{"formula": "AlSi2P", "sg": "R3m, no. 160", "xc": "HSE06 hybrid DFT", "N_v*K* for holes (HSE06)": 2.2, "smallest principal hole effective mass (HSE06) [m0]": 0.34, "maximum effective mass of holes over all directions with the HSE06 hybrid functional [m0]": 1.86, "minimum vertical separation between the two highest valence bands near the VBM (HSE06) [eV]": 0.03, "assured valence-band Fermi surface complexity factor N_v*K* from HSE06": 2.2, "assured valence-band density of states effective mass at the HSE06 level [m0]": 0.79}
{"formula": "SmZn3P3", "sg": "P63/mmc, no. 194", "xc": "HSE06 hybrid DFT", "remark": "without spin-orbit coupling", "N_v*K* for holes (HSE06)": 2.1, "smallest principal hole effective mass (HSE06) [m0]": 0.36, "maximum effective mass of holes over all directions with the HSE06 hybrid functional [m0]": 0.67, "minimum vertical separation between the two highest valence bands near the VBM (HSE06) [eV]": 0.00, "assured valence-band Fermi surface complexity factor N_v*K* from HSE06": 2.1, "assured valence-band density of states effective mass at the HSE06 level [m0]": 0.69}